Calculated properties

We ran r2SCAN+rVV10 with HSE06 band edges on the ilmenite-type CaSnO₃(0001)/YScO₃(110) heterojunction and found that its valence band step from YScO₃ to CaSnO₃ is -0.693 eV and its conduction band step from YScO₃ to CaSnO₃ is -2.19 eV.